First-principles data

[rVV10] triclinic Sb2N2TeSe [P-1, No. 2]: conventional cell volume = 396.6 Å³, number of formula units Z = 2, volume per atom = 33.05 Å³
[r²SCAN] Y3Ir5B2 [P4/mbm]: unit cell volume (Z = 2) = 315.2 Å³
[r²SCAN] cubic Ru7RhSi8 [Pm-3m, No. 221]: unit cell volume (Z = 1) = 199.2 Å³, volume per atom = 12.45 Å³
[r²SCAN] cubic NdPaO4 [Fd-3m, No. 227]: volume of the conventional unit cell (Z = 16) = 1320 Å³
[PBE] Na2PtO2 [Immm]: unit cell volume = 141.2 Å³, number of atoms in the cell = 10, volume per atom = 14.12 Å³
[PET-OMat-S (machine-learned potential)] tetragonal Sn2GeSiN4 [I-42m, No. 121]: unit cell volume = 219.6 Å³, number of formula units Z = 2, volume per atom = 13.72 Å³
[RPBE] FeRu [P4/mmm] (remark: doubtful): cell volume V = 24.78 Å³, number of formula units Z = 1
[SCAN+rVV10] hexagonal Rb6AsBi [P-6m2, No. 187]: unit cell volume = 369.8 Å³, number of formula units Z = 1